First-principles data

[the study of adsorption in BEEF-vdW (on RPBE's structures)] Pd₅Se₂ (310) (C2/c, no. 15), slab: large: BEEF-vdW ensemble standard deviation of the OOH adsorption energy = 0.36 eV
[DFT-r2SCAN] ordered Mg₀.₅Zn₀.₅In (R-3m, no. 166): interband ε2 at 3 eV = 7.0, interband ε2 at 5 eV = 1.2
[r²SCAN+rVV10] Li₂Ba₃I₈ (C2/m, no. 12): electric field gradient Vzz at Li = 0.076 ×10²¹ V/m², ηQ(Li) = 0.34, Li quadrupolar coupling constant CQ (absolute value) = 0.073 MHz, Li NQR frequency ν_NQR (highest line) = 0.037 MHz
[r²SCAN+rVV10] B₂S₂O₉ (C2, no. 5), absolute temperature 300 K: median group speed of heat-carrying modes in the direction of best heat conduction = 3.0 km s⁻¹, median heat-carrier lifetime in the most thermally conductive direction = 6.2 ps
[r²SCAN with HSE06 band edges] Ag2MgSnS4 (P-42m), Al on Mg's site (remark: further charges may be stable): number of unpaired electrons in the +1 charge state = 0.00, number of unpaired electrons in the 0 charge state = 1
[DFT-r2SCAN] Rh2Ni3 (R-3m): density of electronic states g(E) within roughly 0.2 eV on either side of the Fermi level = 0.971 states/eV per atom, spin polarisation in the vicinity of the Fermi level = -58.06 %, maximum site-projected spin moment = 0.975 μ_B
[DFT-r2SCAN] U₂OsAl₃ (P6₃/mmc, no. 194): electric field gradient Vzz at Al = -1.81 ×10²¹ V/m², ηQ(Al) = 0.02, Al quadrupolar coupling constant CQ (absolute value) = 6.40 MHz, Al NQR frequency ν_NQR (highest line) = 1.92 MHz
[DFT-r2SCAN] crystalline MoC–a-ZrO₂ interface (remark: a learned potential made the glass): separated-electrode WF = 4.813 eV, work of separation W_sep without relaxation = 2.774 J/m^2
[DFT-r2SCAN] NaSr₃SbO₆ (R-3c, no. 167): formation energy per atom = -2.59 eV per atom
[DFT-r2SCAN] Ti₃MnRu₂Al₃ (P-62m, no. 189): shortest Ti–Mn bond length = 2.44 Å, shortest Ti–Ru bond length = 2.62 Å, shortest Mn–Al bond length = 2.68 Å
[DFT-r2SCAN] RuSeS (P213): highest linear electro-optical (Pockels) coefficient = 0.24 pm/V, largest product of the cubed refractive index and the Pockels coefficient = 14.3 pm/V, maximum electro-optic figure of merit n³r/ε (ε along the field) = 0.74 pm/V, index of refraction (n) = 3.935
[PBEsol+DMFT at 600 K with a fixed double counting, paramagnetic] Ni₃BeSi₄ (P-1, no. 2): computed paramagnetic-phase band gap from dynamical mean-field theory = 0.0 eV, DMFT mass enhancement = 1.10, γ per formula unit (DMFT) = 4.1 mJ/(mol K²), max. local √⟨m_z²⟩ (DMFT) = 0.96 μ_B, DMFT long-time local moment along one axis in the paramagnetic state, maximum over sites = 0.05 μ_B
[r²SCAN+U with the gap of HSE06, with independent particles] Mg₃VO₄ (I4/mmm, no. 139): thin-film extinction coefficient (k) at λ = 248 nm = 0.34, refractive index n of the film at 248 nm = 2.25
[DFT-r2SCAN] SrZn5Ga7 (Imm2): electric field gradient Vzz at Sr = 0.72 ×10²¹ V/m², ηQ(Sr) = 0.26, Sr quadrupolar coupling constant CQ (absolute value) = 5.34 MHz, Sr NQR frequency ν_NQR (highest line) = 0.884 MHz
[r²SCAN with HSE06 band edges] delafossite AgRhO₂, interstitial rhodium (Rhᵢ): E(0/-) - E_VBM = 1.18 eV, E_CBM - E(0/-) = 0.93 eV
[DFT-r2SCAN] silicon(IV) oxide (SiO₂) (C2/c, no. 15): E_above_hull = 19 meV atom⁻¹, cohesive energy = 6.45 eV per atom, volumetric mass density = 1.85 g cm⁻³ [experimental value: SiO2 (phase not stated): cohesive energy = 445.8 kcal/mol, density = 2.65 g/cm³ (crystalline)]
[r²SCAN with HSE06 band edges] Ba₄Zr₃O₁₀ (I4/mmm, no. 139), nitrogen at the oxygen position (N_O), 4c position, (x, y, z) = (0, 0.5, 0) (remark: further charges may be stable): E(3+/2+) - E_VBM = 1.33 eV, E_CBM - E(3+/2+) = 3.36 eV, E(2+/0) - E_VBM = 1.53 eV, E_CBM - E(2+/0) = 3.15 eV, E(0/-) - E_VBM = 1.98 eV, E_CBM - E(0/-) = 2.71 eV
[r²SCAN+rVV10] MnV2Se4S2 (R3m): number of electrons in occupied 3p states per S atom = 4.5, DOS-weighted average of E − EF over occupied S 3p states = -3.75 eV
[r²SCAN with HSE06 band edges] MgBeS₂ (I-42d, no. 122), lithium at the magnesium position (Li_Mg): full width at half maximum of the emission band at 300 K for electron capture at charge 0 = 0.50 eV
[PET-OMat-S (machine-learned potential)] LaMnNbO₆ (P312, no. 149): Voigt–Reuss–Hill shear modulus = 51.48 GPa, E_VRH = 137.1 GPa, C11 = 242.7 GPa, C12 = 117.2 GPa, C13 = 92.89 GPa, C33 = 163.5 GPa
[DFT-r2SCAN] Cu2Au5Zn5 (C2/m): real dielectric function ε1(633 nm) = -15, optical dielectric constant (imaginary part, 633 nm) = 9.1
[DFT-PBEsol] LuTi₇Co₈ (Cmmm, no. 65), intermediate defect pair: density of electronic states g(E) within roughly 0.4 eV on either side of the Fermi level = 1.079 states/eV per atom, spin polarisation in the vicinity of the Fermi level = 4.55 %, cell spin magnetic moment = 7.93 μ_B, maximum site-projected spin moment = 0.683 μ_B, pairwise interaction energy ΔE_int (positive = repulsive) = -0.088 eV
[r²SCAN+rVV10] LuNbO₄(010) (C2/c) on a GeO₂(100) (P4₂/mnm) substrate: work of separation (WoS) = 0.23 J/m^2, closest atomic contact across the interface = 2.69 Å, interface dipole barrier = 0.06 eV
[r²SCAN+rVV10] La4CTe2S (P2/m): absorption cross section per particle volume (C_abs/V) for a small sphere immersed in water, 400 to 700 nm = 11 μm²/μm³, absorption cross section per particle volume (C_abs/V) for a small sphere immersed in water, 700 to 1350 nm = 12 μm²/μm³